According to r²SCAN+rVV10, glassy Hf₀.₃₃La₀.₂₆Al₀.₂₄Y₀.₁₇O₁.₆₆₅ (remark: a learned potential made the glass) has a vibrational entropy at 300 K of 2.49 k_B per atom and a zero-point energy per atom of 66.6 meV atom⁻¹.
According to r²SCAN+rVV10, amorphous Zn53Sn30Si17 oxide (remark: a learned potential made the glass) has a vibrational entropy at 300 K of 2.44 k_B per atom and a zero-point energy per atom of 70.9 meV atom⁻¹.
At the r²SCAN+rVV10 level, glassy As₀.₂₆Te₀.₃₃Se₀.₄₁ (remark: a learned potential made the glass) shows a vibrational entropy at 300 K of 5.50 k_B per atom and a zero-point energy per atom of 22.3 meV atom⁻¹.
According to r²SCAN+rVV10, glassy In₀.₈Si₀.₂O₁.₆ (remark: a learned potential made the glass) has a vibrational entropy at 300 K of 2.50 k_B per atom and a zero-point energy per atom of 69.8 meV atom⁻¹.
At the r²SCAN level, a-Mo₀.₆₈Ta₀.₂₆Si₀.₀₆ (remark: a learned potential made the glass; some cells are partly ordered) shows a vibrational entropy at 300 K of 4.11 k_B per atom and a zero-point energy per atom of 30.8 meV atom⁻¹.
According to r²SCAN+rVV10, glassy Si₀.₅₁B₀.₃₄Ge₀.₁₅O₁.₈₃ (remark: a learned potential made the glass; the cells have voids) has a vibrational entropy at 300 K of 1.77 k_B per atom and a zero-point energy per atom of 109 meV atom⁻¹.
According to r²SCAN+rVV10, glassy Al₀.₄₆Ba₀.₃₈Hf₀.₁₆O₁.₃₉ (remark: a learned potential made the glass) has a vibrational entropy at 300 K of 2.62 k_B per atom and a zero-point energy per atom of 69.6 meV atom⁻¹.
According to r²SCAN+rVV10, glassy Zr₀.₉₄Sc₀.₀₆O₁.₉₇ (remark: a learned potential made the glass) has a vibrational entropy at 300 K of 2.24 k_B per atom and a zero-point energy per atom of 68.3 meV atom⁻¹.